Simulation summary

1. SnZr2MoS8 (No. 156): GFN1-xTB (tight binding) (remark: doubtful: it relaxed to a cell whose proportions differ from the given one's by over 8%) unit cell volume 233.7 Å³, number of formula units Z 1
2. GaBP2 (No. 156): SCAN unit cell volume 63.62 Å³, number of atoms in the cell 4, volume per atom 15.90 Å³